Calculated properties

compound	symmetry	case	method	result
YGaO3	C2/c	at 600 K	r²SCAN	phonon frequency at 50% of cumulative κ_lat (grain size 100 nm) 74 cm^-1; phonon frequency at 90% of cumulative κ_lat (grain size 100 nm) 233 cm^-1
C20H32CoN6O12	P-1	-	r2SCAN+rVV10	formation energy relative to the convex hull 281 meV atom⁻¹; E_coh per atom 4.52 eV per atom; crystallographic density Dx 1.60 g cm⁻³